Simulation summary

Within HSE06 with spin-orbit coupling, LiBiHgAl2Te3 (space group Pmm2) is found to have a HSE06 band-gap energy (SOC included) of 0.07 eV, a valence-band-edge spin splitting calculated with HSE06 of 73 meV, a HSE06 linear spin-splitting constant α_VBM of 3.99 eV Å, a Rashba-like share of the spin pattern at the top of the valence band (HSE06 hybrid functional) of 66 %, a uniaxial share of the spin texture around the valence band maximum, calculated with HSE06 of 98 % and an overall single-axis fraction of the VBM spin texture (HSE06) of 93 %.